Calculated properties

r2SCAN meta-GGA predicts that In₂NiCo₂ in R3m, rhombohedral (at the lattice parameters of Co₂NiAl₂) has a mean distance to the nearest neighbour of 2.408 Å and a mean distance from the In site to its 14 nearest neighbours of 2.639 Å.
HSE06 hybrid DFT predicts that a (100)-oriented surface of RuNiLaBaO₆ in I4̄, tetragonal (11.1 Å thick film) has a mean distance to the nearest neighbour of 2.032 Å, a distance between the film's outermost nuclei of 10.41 Å and a shortest distance between two atoms of 1.831 Å.
r2SCAN meta-GGA gives the (001) surface of NaMoF6 in Fm-3m (8.3 Å film) a mean distance to the nearest neighbour of 1.928 Å, a distance between the film's outermost nuclei of 8.095 Å and a shortest distance between two atoms of 1.826 Å.
r2SCAN meta-GGA gives NaO₃I in R3m, rhombohedral (remark: doubtful) a mean distance to the nearest neighbour of 1.928 Å, a lattice constant a of 5.986 Å and a lattice constant c of 8.504 Å.